According to PBEsol, Si: silicon with 2 N, 1 Si and 1 H added, in charge state +1, structure b41b3f has an energy from the start of -1.42 eV.